Simulation summary

compound, symmetry, theory, remark, result
Ba2MgCdAu4Zn2, "C222, #21", PBEsol, -, cell volume V 466.1 Å³; number of formula units Z 2
NbS2ICl, "P-1, #2", r²SCAN+rVV10, -, cell volume V 252.1 Å³; number of atoms in the cell 10
Sr2ZnPdO5 (strontium zinc palladium oxide), "Cmc21, #36", r²SCAN, -, cell volume V 478.8 Å³; number of atoms in the cell 36
MgPt8Ag intermetallic, "Pm, #6", PBE, -, cell volume V (Z = 1) 157.6 Å³; volume per atom 15.76 Å³
Be, "P63/mmc, #194", r²SCAN+D4, -, cell volume V 15.70 Å³; number of atoms in the cell 2
fluorite ThO2, -, r²SCAN, -, cell volume V 175.9 Å³; number of formula units Z 4
Sc3Pd2In3, P-62m, r²SCAN, -, cell volume V (8 atoms) 162.2 Å³; volume per atom 20.28 Å³
CrSe (chromium selenide), "P63/mmc, #194", HSE06, not the ground state, cell volume V 77.02 Å³; number of formula units Z 2
Pb2SeS, "R-3m, #166", r²SCAN+rVV10, -, cell volume V (hexagonal axes) 330.8 Å³; number of formula units Z 3; volume per atom 27.57 Å³
CrAu5, Cmmm, r²SCAN, -, cell volume V (Z = 2) 206.5 Å³; volume per atom 17.21 Å³
SnGeBi2Sb2Te8, "P2, #3", MACE-MPA-0 (machine-learned potential), -, cell volume V 489.0 Å³; number of formula units Z 1; volume per atom 34.93 Å³
Li2PbSiO4, "I-42m, #121", r²SCAN, -, cell volume V (Z = 2) 183.7 Å³
Ga2Al6P6BiSb, "Cm, #8", PBEsol, -, cell volume V (32 atoms) 721.9 Å³
MgZnGe2O6, Pmc21, SevenNet-l3i5+D3(BJ) (machine-learned potential), -, cell volume V 188.9 Å³; number of atoms in the cell 20
Sr2ZnN2, C2/m, optB88-vdW, -, cell volume V 383.9 Å³; number of formula units Z 4
Nb2MoO8 (niobium molybdenum oxide), "Cmm2, #35", WC, -, cell volume V 306.9 Å³; number of formula units Z 2
LuMoO4Br, "P-1, #2", r²SCAN, -, cell volume V 240.5 Å³; number of formula units Z 2
Rb5BiO4F2, "Amm2, #38", r²SCAN+rVV10, -, cell volume V (Z = 2) 550.6 Å³; volume per atom 22.94 Å³
Zr4PtGa intermetallic, "I422, #97", r²SCAN, -, cell volume V (12 atoms) 243.2 Å³
La2V2C3 (lanthanum vanadium carbide), "C2/m, #12", r²SCAN, -, cell volume V 223.9 Å³; number of atoms in the cell 14
Al3GaTe4, I-42m, r²SCAN, -, cell volume V 455.5 Å³; number of formula units Z 2; volume per atom 28.47 Å³
BaMgZrSe4 (barium magnesium zirconium selenide), "P4/nbm, #125", r²SCAN+SOC, -, cell volume V (Z = 2) 456.3 Å³
Cd3SSeTe, P3m1, LDA, -, cell volume V 165.8 Å³; number of atoms in the cell 6; volume per atom 27.64 Å³
TaMoS3Te, "P3m1, #156", LDA, -, cell volume V 113.0 Å³; number of formula units Z 1; volume per atom 18.83 Å³
Y3Al2 intermetallic, "P42/mnm, #136", SevenNet-0 (machine-learned potential), -, cell volume V 520.6 Å³; number of atoms in the cell 20
Y3ZrO, Pm-3m, SevenNet-l3i5 (machine-learned potential), -, cell volume V (5 atoms) 111.0 Å³; volume per atom 22.21 Å³
Sc3CoAl3Si2 (scandium cobalt aluminum silicide), "P-62m, #189", HSE06, -, cell volume V 147.1 Å³; number of atoms in the cell 9; volume per atom 16.35 Å³
BaPtSn intermetallic, "P213, #198", SG4, -, cell volume V (Z = 4) 354.2 Å³
Co2B (cobalt boride), "I4/mcm, #140", MACE-MPA-0 (machine-learned potential), -, cell volume V (Z = 4) 103.5 Å³; volume per atom 8.627 Å³
bct In, -, revPBE+D3, -, cell volume V 51.38 Å³; number of atoms in the cell 2; volume per atom 25.69 Å³
SrSbS2F, "P4/nmm, #129", r²SCAN+rVV10, -, cell volume V (Z = 2) 216.5 Å³
K2Hg3Br8 (potassium mercury bromide), "C2/m, #12", r²SCAN+rVV10, -, cell volume V 899.9 Å³; number of formula units Z 2